Simulation summary

formula & space group & system & functional & frequency at 50% cumulative lattice thermal conductivity [cm⁻¹] & frequency at 90% cumulative lattice thermal conductivity [cm⁻¹] \\
\hline
B2 Mn1 O6 Sn2 & C2/m & 600 K & r²SCAN+U+rVV10 & 44 & 179 \\